MoSc (Imma) by DFT (r2SCAN) => interband ε2 (3 eV) 21, interband ε2 (5 eV) 11
Al5Ir6Sc (Immm) by DFT (r2SCAN) => states at the Fermi level 0.16 per eV per atom
O6Ra2TaTl(110) (Fm-3m), 9.0-Å-thick slab by HSE12s => surface electron affinity 4.63 eV
CuGaS4Zn2 (I-42m) by DFT (r2SCAN) => distance to the next valence band 0.02 eV
Cu3Ni (Pm-3m) by r2SCAN, harmonic => top of the phonon spectrum by r2SCAN 278 cm⁻¹, lowest phonon among the waves that double the cell (negative if imaginary) by r2SCAN 120 cm⁻¹, ratio of the lowest phonon gap's upper edge to its lower (1 if there is no gap) by r2SCAN 1, root-mean-square displacement of Ni along one axis at 0 K by r2SCAN 0.0411 Å, mean frequency of Ni's vibrations by r2SCAN 192 cm⁻¹, mean force constant of Ni by r2SCAN 137 N/m
CrPt4 (P-1), -3.6% biaxial strain in the (100) plane, other dimensions held by DFT (LDA) => density of states within about 0.4 eV of the Fermi level 1.093 states/eV per atom, largest spin moment on one atom 1.531 μB
AsScY(100) (P4/nmm), 8.1-Å-thick slab by DFT-PBEsol => density of states within about 0.2 eV of the Fermi level 1.107 states/eV per atom
Al2GeLa2(100) (Cmcm), 6.1-Å-thick slab by hybrid DFT (HSE06) (remark: doubtful: the cells may differ in a second way, such as a distortion that only some of them made, so their differences needn't come from the stated change) => density of states within about 0.2 eV of the Fermi level 0.458 states/eV per atom
Ba3GeO5 (P4/ncc) by DFT (r2SCAN) => bulk over shear modulus 1.64, longitudinal sound speed 4.35 km/s, transverse sound speed 2.52 km/s, mean sound speed 2.80 km/s, Debye temperature 321 K, minimum lattice thermal conductivity 0.78 W/(m K)
interface of PbHfO3 with Pb0.5Ba0.5SnO3 on a (001) SrZr0.5Sn0.5O3 substrate by a dielectric-dependent hybrid + SOC => hole barrier from the first layer into the second 0.803 eV, calculated first layer's gap 3.563 eV, calculated second layer's gap 3.053 eV
C8H14MgN4O8 (P21/c) by hybrid DFT (HSE06) => calculated band gap 5.00 eV
Mn2S6Ta (C2/m) by r2SCAN+rVV10 => rms displacement along one axis at 298 K (Mn) 0.106 Å, rms displacement along one axis at 298 K (Ta) 0.121 Å, rms displacement along one axis at 298 K (S) 0.109 Å